When Na₂₄Er₇GaBr₄₈ [P-1, No. 2] is calculated with HSE06 (remark: 4f levels left out), the computed Eg is 3.97 eV.
We ran r2SCAN on KNb5O8 [P4/m] and found that its calculated density is 5.86 g/cc, its formation energy ΔEcp relative to the most competing phases is -4 meV/atom, its cohesive energy is 6.54 eV/atom and its density of states at the Fermi level is 0.21 per eV per atom.
When In₂S₃ [P6₁, No. 169] is calculated with r²SCAN+rVV10, the constant-volume specific heat capacity at 298 K is 0.349 J/(g K).
When CaBe2P2 [P-3m1] (at 600 K) is calculated with r2SCAN, the median mean free path Λ of thermal energy carriers is 13 nm, the median group speed of heat-conducting phonon modes is 3.7 km/s and the median lifetime of heat-carrying phonons is 3.5 ps.
When CsCoF6 [C2/m] is calculated with r²SCAN+U, the zz component of the Cs electric-field-gradient tensor in its principal axis system is 4.44 ×10²¹ V/m², the cesium electric field gradient (EFG) asymmetry parameter is 0.39, the Cs quadrupolar coupling magnitude is 0.368 MHz, the highest Cs NQR frequency is 0.078 MHz, the zz component of the Co electric-field-gradient tensor in its principal axis system is 18.8 ×10²¹ V/m² and the cobalt electric field gradient (EFG) asymmetry parameter is 0.01.
We ran r²SCAN+U+rVV10 on saltonseaite (K₃NaMnCl₆) and found that its zz component of the K electric-field-gradient tensor in its principal axis system is -0.71 ×10²¹ V/m², its potassium electric field gradient (EFG) asymmetry parameter is 0.96, its K quadrupolar coupling magnitude is 1.03 MHz, its highest K NQR frequency is 0.591 MHz, its zz component of the Na electric-field-gradient tensor in its principal axis system is -0.53 ×10²¹ V/m² and its sodium electric field gradient (EFG) asymmetry parameter is 0.00.
We ran MS-PBEl on a film, in (100) orientation, of HfRhSi (approximately 13 Å thick) and found that its electronic density of states near the Fermi level (within about 0.2 eV) is 0.619 states/eV per atom.
When ordered CdSe₀.₂₅S₀.₇₅ [Pmn2₁, No. 31] is calculated with r²SCAN + spin-orbit coupling, the relaxation-time-normalized electrical conductivity of the undoped crystal parallel to the a axis at 900 K is 0.00060 ×10¹⁸ per Ω m s, the intrinsic electrical conductivity in the b direction divided by the relaxation time at 900 K is 0.00060 ×10¹⁸ per Ω m s and the conductivity-to-relaxation-time ratio (undoped, c direction, 900 K) is 0.00064 ×10¹⁸ per Ω m s.